Simulation summary

## SrTa2O6 in P-31m
r²SCAN results
unit-cell volume (Z = 1): 129.8 Å³
volume per atom: 14.42 Å³

## SnHfO4 in Cmmm
PET-OMat-S (machine-learned potential) results
unit-cell volume (12 atoms): 152.2 Å³
volume per atom: 12.69 Å³

## HfZr2S6 in P-3m1
GGA-PBEsol results
unit-cell volume: 165.7 Å³
number of atoms in the cell: 9
volume per atom: 18.41 Å³

## Sc4Ta2B3C in No. 1
PET-OMat-S (machine-learned potential) results
unit-cell volume: 159.6 Å³
number of formula units Z: 1

## Pt4GeSi3 in No. 6
GGA-PBE results
unit-cell volume: 126.0 Å³
number of formula units Z: 1
volume per atom: 15.75 Å³

## VPO5 in No. 129
rVV10 results
unit-cell volume (14 atoms): 163.3 Å³
volume per atom: 11.67 Å³

## Sr4Bi2O in No. 139
vdW-DF3-opt1 results
unit-cell volume: 428.2 Å³
number of formula units Z: 2
volume per atom: 30.58 Å³

## Pt in No. 225
SCAN results
unit-cell volume: 59.74 Å³
number of atoms in the cell: 4

## In2SeS in P3m1
r2SCAN+rVV10 results
unit-cell volume (4 atoms): 128.7 Å³
volume per atom: 32.18 Å³

## YGe2 in Cmcm
GGA-PBEsol results
unit-cell volume: 247.0 Å³
number of formula units Z: 4

## ScHOSe in P21/m
MACE-MPA-0 (machine-learned potential) results
unit-cell volume (Z = 2): 116.3 Å³

## ZrHf2Ta2N5 in No. 44
GGA-PBE results
unit-cell volume: 228.1 Å³
number of formula units Z: 2
volume per atom: 11.40 Å³

## YAlAs2 in No. 140
r2SCAN+rVV10 results
unit-cell volume (16 atoms): 331.4 Å³

## A15 V3Sb
LDA results
unit-cell volume: 112.4 Å³
number of formula units Z: 2
volume per atom: 14.05 Å³

## Si2BON3 in P-62c
r²SCAN results
unit-cell volume: 167.6 Å³
number of atoms in the cell: 14
volume per atom: 11.97 Å³

## FeMn2Pt in No. 123
GGA-PBEsol results
remark: doubtful
unit-cell volume (Z = 1): 47.20 Å³

## CoBe5 in No. 216
GGA-PBE results
unit-cell volume (24 atoms): 193.4 Å³

## MgTe in F-43m
BLYP results
unit-cell volume: 289.2 Å³
number of formula units Z: 4

## TaN in P63mc
r²SCAN results
unit-cell volume (Z = 2): 52.00 Å³

## Na2AuH3 in R-3m
GGA-PBE results
unit-cell volume (hexagonal axes): 264.2 Å³
number of formula units Z: 3

## Y2TeSe in No. 166
GGA-PBEsol results
unit-cell volume (hexagonal axes): 307.0 Å³
number of formula units Z: 3

## face-centered cubic Ag
GGA-PBEsol results
unit-cell volume: 67.18 Å³
number of atoms in the cell: 4

## ZnCd3Te4 in P-43m
GGA-PBEsol results
unit-cell volume: 260.9 Å³
number of atoms in the cell: 8

## PbGe2Si5 in No. 25
LDA results
unit-cell volume (8 atoms): 180.6 Å³
volume per atom: 22.58 Å³